Simulation summary

Formula & Symmetry & Theory & Plasma frequency [eV] & r.m.s. Fermi speed [×10⁵ m/s] & ρ·λ [×10⁻¹⁶ Ω m²] & ħω_p,min [eV] & Largest principal plasma frequency [eV] & Resistivity scaling figure of merit ρλ for the best axis [×10⁻¹⁶ Ω m²] \\
\hline
Al$_{4}$Pt$_{3}$Pd & R3 & r2SCAN & 3.01 & 5.36 & 31.2 & 2.81 & 3.10 & 29.4 \\
ThFe2Al10 & Cmcm & r2SCAN & 2.04 & 3.47 & 44.3 & 1.77 & 2.20 & 36.9 \\